Calculations on Re$_{2}$Ir$_{2}$B$_{5}$ (P6$_{3}$/mmc, no. 194) with r²SCAN yield a cell volume V (18 atoms) of 182.0 Å³.

Calculations on AuAg$_{2}$Sb$_{3}$ (Fmm2, no. 42) with MACE-MPA-0 (machine-learned potential) yield a cell volume V of 563.0 Å³, a number of atoms in the cell of 24 and a volume per atom of 23.46 Å³.

Calculations on YZr$_{2}$Nb$_{2}$Fe$_{8}$ (P6/mmm, no. 191) with r²SCAN yield a cell volume V (13 atoms) of 200.6 Å³.

Calculations on WC-type ZrSe (P$\bar{6}$m2, no. 187) with r²SCAN yield a cell volume V (Z = 1) of 40.24 Å³ and a volume per atom of 20.12 Å³.

With PET-OMat-S (machine-learned potential), we obtain for Nb$_{3}$VMoC$_{5}$ (Cm, no. 8) a cell volume V (20 atoms) of 216.1 Å³.

With r²SCAN+U, we obtain for Tl$_{2}$NiGeO$_{6}$ (P2$_{1}$/c, no. 14) a cell volume V (20 atoms) of 221.2 Å³.

Calculations on Rb$_{2}$OsO$_{4}$ (C2/m, no. 12) with PBE yield a cell volume V of 602.3 Å³ and a number of atoms in the cell of 28.

With r²SCAN, we obtain for Cu3Si (I4/mmm) a cell volume V (8 atoms) of 92.77 Å³ and a volume per atom of 11.60 Å³.

Calculations on ordered HgTe$_{0.75}$Se$_{0.25}$ (Pmn2$_{1}$, no. 31) with r²SCAN+rVV10 yield a cell volume V (16 atoms) of 532.2 Å³.

With r²SCAN, we obtain for VCo (Pm-3m) a cell volume V of 24.10 Å³ and a number of atoms in the cell of 2.

With r²SCAN, we obtain for BaMnSb$_{2}$ (I4/mmm, no. 139) a cell volume V of 495.8 Å³ and a number of atoms in the cell of 16.

With PBEsol, we obtain for Ti$_{2}$PdAg (Fm$\bar{3}$m, no. 225) a cell volume V (Z = 4) of 256.1 Å³.

Calculations on Y$_{3}$Ge$_{2}$ (P4/mbm, no. 127) with r²SCAN+rVV10 yield a cell volume V (Z = 2) of 242.7 Å³.

Calculations on Ag2Al2Te3S (C2) with r²SCAN+rVV10 yield a cell volume V of 441.9 Å³ and a number of formula units Z of 2.

Calculations on ScCu5 (P6/mmm) with mBEEF yield a cell volume V (6 atoms) of 81.77 Å³.

With r²SCAN, we obtain for Na2In (C2221) a cell volume V of 1405 Å³ and a number of formula units Z of 16.

Calculations on KAsN2 (Fd-3m) with WC yield a cell volume V (32 atoms) of 531.1 Å³.

Calculations on In$_{5}$Al$_{2}$As$_{4}$P$_{3}$ (R3m, no. 160) with r²SCAN yield a cell volume V (hexagonal axes, Z = 3) of 1077 Å³.

Calculations on ZrSi$_{2}$ (zirconium disilicide) (Fddd, no. 70) with PET-OMat-S (machine-learned potential) yield a cell volume V (24 atoms) of 401.9 Å³ and a volume per atom of 16.75 Å³.

With r²SCAN, we obtain for Hf$_{4}$AuInC$_{2}$ (P$\bar{6}$m2, no. 187) a cell volume V of 135.8 Å³ and a number of atoms in the cell of 8.

With MACE-MPA-0 (machine-learned potential), we obtain for ScPb2NbO6 (Amm2) a cell volume V of 290.8 Å³ and a number of atoms in the cell of 20.

With PBEsol, we obtain for Nb$_{3}$W$_{3}$C$_{5}$ (Cm, no. 8) a cell volume V (Z = 2) of 251.1 Å³.

Calculations on ordered Mg$_{0.25}$Zn$_{0.75}$Se (Pm, no. 6) with r²SCAN yield a cell volume V (8 atoms) of 189.0 Å³.

With PBE0, we obtain for MgTlAlTe4 (I-4) a cell volume V of 480.6 Å³ and a number of atoms in the cell of 14.

With PBE, we obtain for GaAlNAs (Pmm2) a cell volume V (4 atoms) of 66.33 Å³ and a volume per atom of 16.58 Å³.

With HSE06, we obtain for BaTiOF4 (Pbcn) a cell volume V of 440.4 Å³, a number of formula units Z of 4 and a volume per atom of 15.73 Å³.

Calculations on Ge$_{2}$P$_{2}$S$_{6}$ (P2$_{1}$/c, no. 14) with r²SCAN+D4 yield a cell volume V of 454.0 Å³ and a number of formula units Z of 2.

Calculations on Ti$_{2}$Ta$_{5}$Ga$_{3}$C$_{4}$ (P6$_{3}$/mmc, no. 194) with r²SCAN yield a cell volume V of 380.5 Å³, a number of atoms in the cell of 28 and a volume per atom of 13.59 Å³.

Calculations on SrMnF$_{6}$ (R$\bar{3}$, no. 148) with r²SCAN+U yield a cell volume V (hexagonal axes) of 348.2 Å³ and a number of atoms in the cell of 24.

Calculations on MnPd$_{2}$Pt (P4/mmm, no. 123) with HSE06 yield a cell volume V (Z = 1) of 60.29 Å³ and a volume per atom of 15.07 Å³.

With r²SCAN, we obtain for Rh$_{4}$Pt (I4/m, no. 87) a cell volume V (Z = 2) of 140.3 Å³.

With r²SCAN+rVV10, we obtain for Rb$_{2}$AgSbI$_{6}$ (R$\bar{3}$, no. 148) a cell volume V (hexagonal axes) of 1222 Å³ and a number of formula units Z of 3.